Calculated properties

r2SCAN+U predicts that Rb2NaFeO4 (C2) has an energy above the convex hull of 43 meV atom⁻¹ and a density of 3.69 g/cm^3.
r2SCAN gives Sc3FePd2 (P4/mmm) a Sc 3d orbital occupancy per atom of 1.8, a DOS-weighted average of E − EF over occupied Sc 3d states of -2.02 eV, a Fe 3d orbital occupancy per atom of 6.9, a DOS-weighted average of E − EF over occupied Fe 3d states of -1.83 eV, a Pd 4d orbital occupancy per atom of 9.3 and a DOS-weighted average of E − EF over occupied Pd 4d states of -3.70 eV.
r2SCAN predicts that the (116) surface of ZrPd2Si2 (I4/mmm) has a surface energy σ of 1.57 J m-2.
r2SCAN gives PtAu2Sn8 (C2/m) an elastic tensor component C11 of 114 GPa, an elastic tensor component C12 of 50.0 GPa, an elastic tensor component C13 of 61.6 GPa, an elastic tensor component C22 of 62.7 GPa, an elastic tensor component C23 of 61.3 GPa and an elastic tensor component C33 of 79.7 GPa.
r2SCAN predicts that CeMn2GeN (Cmcm) has a site-resolved magnetic moment (Ce) of 0.91 μB.
r2SCAN predicts that CrNiPd3 (C2/c) has a Cr-3d N(EF) per eV per Cr atom of 1.27, a Ni-3d N(EF) per eV per Ni atom of 1.26 and a Pd-4d N(EF) per eV per Pd atom of 0.70.
r2SCAN predicts that Hg3Zn2Te5 (R3m) has a mean atomic volume of 32.7 Å^3/atom.
r2SCAN gives ErCo4B (P6/mmm) a dNN(Co–B) of 2.04 Å, a Co–Co nearest-neighbor distance of 2.41 Å, a dNN(Er–B) of 2.88 Å and a dNN(Er–Co) of 2.88 Å.